{"compound": "CuSi", "space_group": "#216", "method": "DFT-PBEsol", "conventional cell volume [Å³]": 144.7, "number of formula units Z": 4, "volume per atom [Å³]": 18.09}
{"compound": "Li₃CeP₂", "space_group": "#164", "method": "DFT-r2SCAN", "conventional cell volume [Å³]": 104.5, "number of atoms in the cell": 6}
{"compound": "FePdPt₄", "space_group": "#123", "method": "DFT-r2SCAN", "conventional cell volume (Z = 1) [Å³]": 88.68, "volume per atom [Å³]": 14.78}
{"compound": "BeMg3Te3S", "space_group": "Cm", "method": "PET-OMat-S (machine-learned potential)", "conventional cell volume (Z = 2) [Å³]": 450.7}
{"compound": "SnGe", "space_group": "#51", "method": "PW91", "conventional cell volume [Å³]": 120.2, "number of formula units Z": 2}
{"compound": "PbHg₄Se₂Te₃", "space_group": "#12", "method": "SevenNet-0 (machine-learned potential)", "conventional cell volume (20 atoms) [Å³]": 584.2, "volume per atom [Å³]": 29.21}
{"compound": "Na₄IrO₅", "space_group": "#79", "method": "DFT-r2SCAN", "conventional cell volume [Å³]": 245.2, "number of formula units Z": 2}
{"compound": "Tl₃NbTe₄", "space_group": "#217", "method": "r2SCAN+rVV10", "conventional cell volume (16 atoms) [Å³]": 566.2}
{"compound": "CoCuAl₂", "space_group": "#67", "method": "DFT-PBEsol", "conventional cell volume (16 atoms) [Å³]": 194.1}
{"compound": "Rb₂K₂HClBr₂", "space_group": "#10", "method": "PET-OMat-S (machine-learned potential)", "conventional cell volume [Å³]": 289.7, "number of formula units Z": 1}
{"compound": "KLiBi2O6", "space_group": "R3", "method": "HSE06+D3", "conventional cell volume (hexagonal axes) [Å³]": 478.8, "number of formula units Z": 3, "volume per atom [Å³]": 15.96}
{"compound": "Mn₂O(PO₄)", "space_group": "#15", "method": "r2SCAN+U", "conventional cell volume [Å³]": 369.6, "number of atoms in the cell": 32}
{"compound": "Ag₄Pd₄Au₂Po₄Te₇", "space_group": "#12", "method": "r2SCAN+rVV10", "conventional cell volume (42 atoms) [Å³]": 1019}
{"compound": "Ga2SbSeBr", "space_group": "Cmc21", "method": "HSE06+D3", "conventional cell volume (20 atoms) [Å³]": 553.0, "volume per atom [Å³]": 27.65}
{"compound": "Li₆InN₃", "space_group": "#12", "method": "DFT-r2SCAN", "conventional cell volume (Z = 4) [Å³]": 386.4}
{"compound": "Ti₃VC₂Ge₂", "space_group": "#156", "method": "DFT-r2SCAN", "conventional cell volume [Å³]": 103.0, "number of atoms in the cell": 8, "volume per atom [Å³]": 12.88}
{"compound": "CaRhCoP₂", "space_group": "#119", "method": "SevenNet-0 (machine-learned potential)", "conventional cell volume (10 atoms) [Å³]": 150.7}
{"compound": "Be₄In₃Al₅S₁₆", "space_group": "#1", "method": "DFT-r2SCAN", "conventional cell volume [Å³]": 579.0, "number of atoms in the cell": 28}
{"compound": "PbS₂", "space_group": "#227", "method": "DFT (LDA)", "conventional cell volume [Å³]": 1156, "number of formula units Z": 16, "volume per atom [Å³]": 24.09}
{"compound": "CsAuO", "space_group": "#139", "method": "CAM-B3LYP", "conventional cell volume [Å³]": 676.8, "number of formula units Z": 8}
{"compound": "hexagonal Ti₅Si₃", "method": "DFT-PBE", "conventional cell volume [Å³]": 249.2, "number of atoms in the cell": 16}
{"compound": "Mg₂CaBN₃", "space_group": "#194", "method": "rSCAN", "conventional cell volume (14 atoms) [Å³]": 200.0}
{"compound": "Co₃Al", "space_group": "#225", "method": "DFT-HSE06", "conventional cell volume (Z = 4) [Å³]": 191.2, "volume per atom [Å³]": 11.95}
{"compound": "SrAgBi", "space_group": "P4/nmm", "method": "DFT-PBEsol", "conventional cell volume (Z = 2) [Å³]": 172.8, "volume per atom [Å³]": 28.79}
{"compound": "PbZn2PSb", "space_group": "P4mm", "method": "DFT-r2SCAN", "conventional cell volume [Å³]": 127.3, "number of atoms in the cell": 5}
{"compound": "Ga₆Se", "space_group": "#164", "method": "DFT-r2SCAN", "conventional cell volume [Å³]": 297.1, "number of formula units Z": 2, "volume per atom [Å³]": 21.22}
{"compound": "Ba₂Au₃Si", "space_group": "#25", "method": "DFT-r2SCAN", "conventional cell volume (6 atoms) [Å³]": 167.2}
{"compound": "HfSiO4", "space_group": "I41/amd", "method": "MACE-MPA-0+D3(BJ) (machine-learned potential)", "conventional cell volume [Å³]": 260.4, "number of atoms in the cell": 24, "volume per atom [Å³]": 10.85}
{"compound": "Cd₄Zn₂Se₂TeS₃", "space_group": "#1", "method": "DFT-PBEsol", "conventional cell volume (12 atoms) [Å³]": 302.2, "volume per atom [Å³]": 25.18}
{"compound": "Y3PBi2", "space_group": "P-3m1", "method": "DFT-r2SCAN", "conventional cell volume (Z = 1) [Å³]": 170.2, "volume per atom [Å³]": 28.36}
{"compound": "Mg₂CdZnS₄", "space_group": "#31", "method": "r2SCAN+rVV10", "conventional cell volume [Å³]": 356.3, "number of formula units Z": 2}
{"compound": "Rh3Pt2Cu", "space_group": "C2/m", "method": "DFT-r2SCAN", "conventional cell volume [Å³]": 337.0, "number of formula units Z": 4}